DFT results

According to HSE06 with spin–orbit coupling, holes in ScRb2Si4O10F (space group No. 87) has an absolute Seebeck coefficient S(T = 600 K) at doping level N = 1e+18 cm⁻³ of 752 μV/K, an absolute Seebeck coefficient S(T = 600 K) at doping level N = 1e+19 cm⁻³ of 554 μV/K, an absolute Seebeck coefficient S(T = 600 K) at doping level N = 1e+20 cm⁻³ of 355 μV/K and an absolute Seebeck coefficient S(T = 600 K) at doping level N = 1e+21 cm⁻³ of 156 μV/K.
According to HSE06 with spin–orbit coupling, electron transport in strontium aluminum oxide (SrAl4O7) (space group No. 15) has an absolute Seebeck coefficient S(T = 600 K) at doping level N = 1e+18 cm⁻³ of -475 μV/K, an absolute Seebeck coefficient S(T = 600 K) at doping level N = 1e+19 cm⁻³ of -280 μV/K and an absolute Seebeck coefficient S(T = 600 K) at doping level N = 1e+20 cm⁻³ of -111 μV/K.